DFT results

HSE06 gives Al on Hf's site next to Ca on Hf's site in monoclinic HfO2 (P21/c) (remark: shallow levels aren't counted) a lowest stable net charge of -3 e.